First-principles data

r²SCAN gives NiPd<sub>2</sub>Cu in Fm-3m a total magnetic moment of 1.4 μB per formula unit. r²SCAN predicts that hexagonal ZrRuAs has a total magnetic moment of 0.00 μB per formula unit. HSE gives BaGaN in Cmcm a total magnetic moment of 0.00 μB per formula unit. r²SCAN+U predicts that Ba<sub>2</sub>CrOsO<sub>6</sub> in Fm-3m has a total magnetic moment of 0.00 μB per formula unit. r²SCAN predicts that Sn2Ge in Pnma has a total magnetic moment of 0.00 μB per formula unit. r²SCAN+rVV10 gives Ag2SnTeSe2 in Cmc21 a total magnetic moment of 0.00 μB per formula unit. r²SCAN+U gives V<sub>4</sub>O<sub>3</sub>F<sub>5</sub> in Cm a total magnetic moment of 9.0 μB per formula unit. PBE+U gives ZnGeVO<sub>4</sub> in Pnma a total magnetic moment of 0.00 μB per formula unit. r²SCAN predicts that chalcopyrite MgSiN2 in I-42d has a total magnetic moment of 0.00 μB per formula unit. GGA-PBE predicts that TaOs<sub>2</sub>B in Cmcm has a total magnetic moment of 0.00 μB per formula unit. MS-B86bl gives silver ferrite in C2/c (remark: other calculations of this phase find no net moment) a total magnetic moment of 1.0 μB per formula unit. r²SCAN gives Cs<sub>3</sub>AuF<sub>7</sub> in P4/mbm a total magnetic moment of 1.00 μB per formula unit.